formula & space group & method & result \\
\hline
In2Li2GeSe6 & Cc, monoclinic & RPBE & volume of the unit cell (44 atoms) 1277 Å³ \\
Sr2ZrSnO6 & I4/m & MACE-MPA-0 (machine-learned potential) & unit cell volume (20 atoms) 280.7 Å³ \\
NiCoLu & Imma, orthorhombic & r²SCAN & cell volume (12 atoms) 173.6 Å³; volume per atom 14.47 Å³ \\
Mn3Sb2 & P42/mcm & r2SCAN+rVV10 & unit-cell volume (10 atoms) 244.4 Å³; volume per atom 24.44 Å³ \\
S2I2O11 & P21/c, monoclinic & r2SCAN+rVV10 & unit cell volume 815.4 Å³; number of formula units Z 4 \\
HgPbTe2 & C2/m, monoclinic & SevenNet-0 (machine-learned potential) & volume of the conventional unit cell (Z = 6) 829.0 Å³ \\
Sb2S3 & P21/m, monoclinic & r2SCAN+rVV10 & volume of the conventional unit cell 252.0 Å³; number of formula units Z 2; volume per atom 25.20 Å³ \\
NiCo & R-3m, rhombohedral & MS1 & conventional cell volume (hexagonal axes, Z = 3) 62.72 Å³ \\